Calculated properties

Task: estimate the r2SCAN meta-GGA result for Ca5PtGe2 in No. 140.
Answer: D(E_F) 0.30 per eV per atom